Simulation summary

crystal & symmetry & method & result \\
\hline
monoclinic BiAgLi2Br6 & C2 & DFT-HSE06 & calculated least direct gap 3.63 eV; calculated band gap with spin-orbit coupling 2.75 eV; calculated least direct gap with spin-orbit coupling 2.82 eV \\
trigonal TiTl2F6 & P-3m1 & DFT-HSE06 & calculated least direct gap 5.23 eV \\
C14H28CdN2O12S2 & P-1 & r²SCAN+rVV10 & calculated least direct gap 4.43 eV \\
CsRb2OCl & Amm2 & DFT-HSE06 & calculated least direct gap 1.81 eV; calculated band gap with spin-orbit coupling 1.79 eV \\
C18H24N2O4Pd & P-1 & DFT-HSE06 & calculated least direct gap 4.25 eV; calculated band gap with spin-orbit coupling 4.16 eV \\
monoclinic Rh2PbK2O6 & C2/m & DFT-HSE06 & calculated least direct gap 2.75 eV; calculated band gap with spin-orbit coupling 2.35 eV; calculated least direct gap with spin-orbit coupling 2.74 eV \\
monoclinic ThTeO5 & C2/c & DFT-HSE06 & calculated least direct gap 4.11 eV; calculated band gap with spin-orbit coupling 3.87 eV; calculated least direct gap with spin-orbit coupling 4.12 eV \\
monoclinic Cd2Rb3CsGe2 & Pm & DFT-r2SCAN & calculated least direct gap 0.45 eV \\